First-principles data

tetragonal MoO8TiY2 (I-4) / r2SCAN / maximum Pockels coefficient r_max: 4.36 pm/V / maximum electro-optic figure of merit n³r: 42.9 pm/V / largest n³r divided by the dielectric constant along the field: 2.55 pm/V